Calculated properties

Q: What does QSGW with the vertex give for ScS2H in R3m?
A: The vertex-corrected QSGW band gap is 3.53 eV and the minimum direct band gap from QSGW with vertex corrections is 4.36 eV.